At the r²SCAN level, Ra5Cl2F8 (R3m, #160) shows a unit cell volume (hexagonal axes) of 1031 Å³ and a number of atoms in the cell of 45. At the r²SCAN level, LuAcS3 (Cmcm, #63) shows a unit cell volume (Z = 4) of 496.0 Å³. According to r²SCAN, GaBiLi2O4 (P-3m1, #164) has a cell volume V (Z = 1) of 109.4 Å³. According to EAM (force field), purple plague (AuAl2) (Fm-3m, #225) has a unit cell volume (Z = 4) of 238.5 Å³. According to LDA+SOC, In2IrLi (Fm-3m, #225) has a unit cell volume of 261.5 Å³, a number of atoms in the cell of 16 and a volume per atom of 16.35 Å³. According to PBEsol, MnCdO3 (I4/mcm, #140) has a unit-cell volume (20 atoms) of 202.7 Å³. According to r²SCAN+rVV10, ZnBe2Se3 (Fdd2) has a volume of the conventional unit cell of 1802 Å³, a number of formula units Z of 16 and a volume per atom of 18.77 Å³. According to r²SCAN, NaBF4 (sodium tetrafluoroborate) (I-4, #82) has a conventional cell volume of 260.0 Å³ and a number of formula units Z of 2. At the AM05+SOC level, IrTi2Mg (Fm-3m, #225) shows a conventional cell volume (16 atoms) of 249.8 Å³. At the SCAN level, Te (tellurium) (P3121, #152) shows a volume of the unit cell of 101.1 Å³ and a number of atoms in the cell of 3. At the r²SCAN+rVV10 level, ordered PbS0.2Te0.8 (R3m, #160) shows a unit cell volume (hexagonal axes) of 1250 Å³, a number of atoms in the cell of 30 and a volume per atom of 41.68 Å³. According to EAM (force field), AlCuNi2 (I-4m2, #119) has a unit cell volume (Z = 2) of 99.07 Å³ and a volume per atom of 12.38 Å³.